We ran r2SCAN+U on monoclinic MoCaSiO5 [C2/c, no. 15] and found that its magnitude of the Mo quadrupole coupling constant is 6.76 MHz, its highest NQR transition frequency for Mo is 1.92 MHz, its Vzz at the Si nucleus is 0.93 ×10²¹ V/m² and its Si quadrupolar asymmetry parameter ηQ is 0.25. When Zn2Mn(PO4)2 [P-1] is calculated with r2SCAN+U, the magnitude of the Mn quadrupole coupling constant is 107 MHz, the highest NQR transition frequency for Mn is 31.3 MHz, the Vzz at the P nucleus is -1.45 ×10²¹ V/m² and the P quadrupolar asymmetry parameter ηQ is 0.51. We ran r2SCAN on monoclinic Zn2Rb2Si8O19 [C2, no. 5] and found that its magnitude of the Zn quadrupole coupling constant is 15.9 MHz and its highest NQR transition frequency for Zn is 4.53 MHz. When monoclinic VZrO4 [P2/c, no. 13] is calculated with r2SCAN+U, the magnitude of the V quadrupole coupling constant is 6.10 MHz and the highest NQR transition frequency for V is 1.28 MHz. We ran r2SCAN+rVV10 on orthorhombic KCs2Te3 [Cmcm, no. 63] and found that its magnitude of the K quadrupole coupling constant is 1.85 MHz and its highest NQR transition frequency for K is 1.04 MHz. We ran r2SCAN on ScCu8Zn4 [I4/mmm] and found that its magnitude of the Zn quadrupole coupling constant is 8.22 MHz and its highest NQR transition frequency for Zn is 2.43 MHz. We ran r2SCAN+rVV10 on monoclinic PbS2C2N2 [C2/c, no. 15] and found that its magnitude of the N quadrupole coupling constant is 1.90 MHz, its highest NQR transition frequency for N is 1.55 MHz, its Vzz at the S nucleus is 19.8 ×10²¹ V/m², its S quadrupolar asymmetry parameter ηQ is 0.27, its magnitude of the S quadrupole coupling constant is 33.3 MHz and its highest NQR transition frequency for S is 16.8 MHz. When trigonal SnLiCsBr6 [P312, no. 149] is calculated with r2SCAN+rVV10, the magnitude of the Br quadrupole coupling constant is 282 MHz and the highest NQR transition frequency for Br is 142 MHz. When monoclinic Ru2MoV8 [C2/m, no. 12] is calculated with r2SCAN, the magnitude of the Ru quadrupole coupling constant is 26.4 MHz and the highest NQR transition frequency for Ru is 7.91 MHz. When tetragonal LaCaTe2 [P4/mmm, no. 123] is calculated with r2SCAN+rVV10, the magnitude of the La quadrupole coupling constant is 6.51 MHz and the highest NQR transition frequency for La is 1.39 MHz. We ran r2SCAN+rVV10 on orthorhombic ZrCuKTe2Se [Cmcm, no. 63] and found that its magnitude of the Cu quadrupole coupling constant is 9.94 MHz, its highest NQR transition frequency for Cu is 5.46 MHz, its Vzz at the Zr nucleus is -2.97 ×10²¹ V/m², its Zr quadrupolar asymmetry parameter ηQ is 0.27, its magnitude of the Zr quadrupole coupling constant is 12.6 MHz and its highest NQR transition frequency for Zr is 3.74 MHz. We ran r2SCAN+rVV10 on rhombohedral CaNaBr3 [R-3, no. 148] and found that its magnitude of the Ca quadrupole coupling constant is 0.179 MHz, its highest NQR transition frequency for Ca is 0.038 MHz, its Vzz at the Br nucleus is -6.60 ×10²¹ V/m², its Br quadrupolar asymmetry parameter ηQ is 0.21, its magnitude of the Br quadrupole coupling constant is 49.3 MHz and its highest NQR transition frequency for Br is 24.8 MHz. We ran r2SCAN on tetragonal Ru2VHf3 [P4/mmm, no. 123] and found that its magnitude of the Ru quadrupole coupling constant is 34.7 MHz and its highest NQR transition frequency for Ru is 10.4 MHz. We ran r2SCAN on monoclinic MgNa4Ge2Se6 [C2, no. 5] and found that its magnitude of the Ge quadrupole coupling constant is 26.9 MHz and its highest NQR transition frequency for Ge is 4.48 MHz. We ran r2SCAN on tetragonal PdIrSr2N [P4/mmm, no. 123] and found that its magnitude of the N quadrupole coupling constant is 2.27 MHz and its highest NQR transition frequency for N is 1.70 MHz. When MgCrV(PO4)2F2 [P1] is calculated with r2SCAN+U, the magnitude of the Cr quadrupole coupling constant is 11.9 MHz, the highest NQR transition frequency for Cr is 5.99 MHz, the Vzz at the V nucleus is -6.46 ×10²¹ V/m², the V quadrupolar asymmetry parameter ηQ is 0.74, the magnitude of the V quadrupole coupling constant is 8.13 MHz and the highest NQR transition frequency for V is 1.64 MHz. When orthorhombic Al4CoSc [Cmcm, no. 63] is calculated with r2SCAN, the magnitude of the Co quadrupole coupling constant is 29.6 MHz and the highest NQR transition frequency for Co is 6.35 MHz. When tetragonal NbGaMnO6 [P4_2nm, no. 102] is calculated with r2SCAN+U, the magnitude of the Ga quadrupole coupling constant is 6.91 MHz, the highest NQR transition frequency for Ga is 3.46 MHz, the Vzz at the Nb nucleus is -4.35 ×10²¹ V/m², the Nb quadrupolar asymmetry parameter ηQ is 0.99, the magnitude of the Nb quadrupole coupling constant is 33.6 MHz and the highest NQR transition frequency for Nb is 5.13 MHz. We ran r2SCAN on ZrNi6Ge6 [P6/mmm] and found that its magnitude of the Ni quadrupole coupling constant is 9.62 MHz and its highest NQR transition frequency for Ni is 5.22 MHz. When orthorhombic InCsBr4 [Pnma, no. 62] is calculated with r2SCAN+rVV10, the magnitude of the In quadrupole coupling constant is 18.3 MHz and the highest NQR transition frequency for In is 2.99 MHz. We ran r2SCAN on ScZrNi2Sn2 [R3m] and found that its magnitude of the Zr quadrupole coupling constant is 1.40 MHz and its highest NQR transition frequency for Zr is 0.419 MHz. We ran r2SCAN on VGa [P4/mmm] and found that its magnitude of the Ga quadrupole coupling constant is 28.4 MHz and its highest NQR transition frequency for Ga is 14.2 MHz. When CuCrZrS4 [P2/m] is calculated with r2SCAN, the magnitude of the Cr quadrupole coupling constant is 4.76 MHz, the highest NQR transition frequency for Cr is 2.63 MHz, the Vzz at the Zr nucleus is -2.64 ×10²¹ V/m², the Zr quadrupolar asymmetry parameter ηQ is 0.07, the magnitude of the Zr quadrupole coupling constant is 11.2 MHz and the highest NQR transition frequency for Zr is 3.36 MHz. When RbLiHg2Cl6 [R-3] is calculated with r2SCAN+rVV10, the magnitude of the Li quadrupole coupling constant is 0.0095 MHz, the highest NQR transition frequency for Li is 0.0048 MHz, the Vzz at the Cl nucleus is -6.90 ×10²¹ V/m², the Cl quadrupolar asymmetry parameter ηQ is 0.49, the magnitude of the Cl quadrupole coupling constant is 13.6 MHz and the highest NQR transition frequency for Cl is 7.09 MHz. When trigonal Cr2PdRbO8 [P-3, no. 147] is calculated with r2SCAN, the magnitude of the Cr quadrupole coupling constant is 3.40 MHz and the highest NQR transition frequency for Cr is 1.72 MHz. When BaZnAl2 [R3m] is calculated with r2SCAN, the magnitude of the Zn quadrupole coupling constant is 11.0 MHz and the highest NQR transition frequency for Zn is 3.30 MHz. We ran r2SCAN+rVV10 on Cs2PdBrCl3 [Amm2] and found that its magnitude of the Br quadrupole coupling constant is 294 MHz and its highest NQR transition frequency for Br is 148 MHz. When orthorhombic IrRhCoNb [Pmmm, no. 47] is calculated with r2SCAN, the magnitude of the Co quadrupole coupling constant is 38.7 MHz, the highest NQR transition frequency for Co is 7.93 MHz, the Vzz at the Rh nucleus is 6.50 ×10²¹ V/m² and the Rh quadrupolar asymmetry parameter ηQ is 0.53. We ran r2SCAN on hexagonal Zn3Ni2Sc3 [P-62m, no. 189] and found that its magnitude of the Ni quadrupole coupling constant is 26.4 MHz, its highest NQR transition frequency for Ni is 13.2 MHz, its Vzz at the Zn nucleus is 6.31 ×10²¹ V/m², its Zn quadrupolar asymmetry parameter ηQ is 0.66, its magnitude of the Zn quadrupole coupling constant is 18.6 MHz and its highest NQR transition frequency for Zn is 5.21 MHz. When monoclinic Pd3NiTi2ZrAs4 [Pm, no. 6] is calculated with r2SCAN, the magnitude of the Ni quadrupole coupling constant is 3.21 MHz and the highest NQR transition frequency for Ni is 1.77 MHz. When rhombohedral AlCuNiLa [R3m, no. 160] is calculated with r2SCAN, the magnitude of the Ni quadrupole coupling constant is 28.8 MHz, the highest NQR transition frequency for Ni is 14.4 MHz, the Vzz at the Cu nucleus is 7.99 ×10²¹ V/m², the Cu quadrupolar asymmetry parameter ηQ is 0.00, the magnitude of the Cu quadrupole coupling constant is 42.5 MHz and the highest NQR transition frequency for Cu is 21.2 MHz. When CsFeInH6 [P312] is calculated with r2SCAN, the magnitude of the H quadrupole coupling constant is 0.072 MHz and the highest NQR transition frequency for H is 0.061 MHz.